tin bromide SnBr₂ in Pmn2₁ | r2SCAN | total spin moment per formula unit: 0.00 μB
barium titanium tungsten oxide BaTiWO₆ in P312 | HSE06 | total spin moment per formula unit: 0.00 μB
Sr14Fe3As12 in R3 | PBE (remark: another spin order may be lower) | magnetic moment: 12.04 μB per formula unit
sodium palladium nitride NaPdN in P4/mmm | r2SCAN+rVV10 | magnetic moment per formula unit: 0.00 μB
hafnium tungsten molybdenum oxide Hf₂WMoO₈ in Cmmm | LDA (remark: another spin order may be lower) | net magnetic moment: 1.89 μB/formula unit
Pb24Ti7GeO40 in P1 | r2SCANh | magnetic moment: 0.00 μB/formula unit
magnesium cadmium sulfide Mg₃CdS₄ in P4̄3m | r2SCAN | net moment per formula unit: 0.00 μB
Na5RuO5 in C2/m | r2SCAN | total magnetic moment: 0.00 μB per formula unit